With r2SCAN, we obtain for Cu4SrP3 (space group P4/mmm) a quadrupole coupling size (Cu) of 4.16 MHz and a highest NQR line (Cu) of 2.15 MHz.

Calculations on SnSrF6 (space group R-3m) with r²SCAN+rVV10 yield a mean electron effective mass of 0.58 m_e.

With r2SCAN, we obtain for Li4CuPu3S8 (space group R-3m) a mean Bader charge (Li) of 0.91 e, a mean Bader charge (Cu) of 0.71 e, a mean Bader charge (Pu) of 1.88 e and a mean Bader charge (S) of -1.25 e.

With r2SCAN, we obtain for CoY3Ge2 (space group Pnma) an electrons per atom (filled shells, Y 4d) of 2.0, a band centre from the Fermi level (filled shells, Y 4d) of -2.06 eV, an electrons per atom (filled shells, Co 3d) of 7.9, a band centre from the Fermi level (filled shells, Co 3d) of -1.92 eV, an electrons per atom (filled shells, Ge 4s) of 1.4 and a band centre from the Fermi level (filled shells, Ge 4s) of -8.61 eV.